Calculated properties

r2SCAN+U run on CsMnPO4 (space group Pna21) finished: electron mass (along b) = 0.47 m_e, electron mass (along c) = 0.47 m_e, electron mass (along a) = 0.52 m_e
r2SCAN+rVV10 run on TeSe (space group Fm-3m, cubic) finished: interband ε2 (0.5 eV) = 93, interband ε2 (0.75 eV) = 25, interband ε2 (1 eV) = 9.1, interband ε2 (1.25 eV) = 4.5, interband ε2 (1.5 eV) = 2.6, interband ε2 (2 eV) = 1.1